Calculated properties

Formula & Symmetry & Method & Mass per unit volume [g/cm3] & Energy of cohesion [eV atom⁻¹] \\
\hline
Cu$_3$Ba$_2$O$_4$Cl$_2$ & I4/mmm, No. 139 & DFT-r2SCAN & 4.66 & 4.48 \\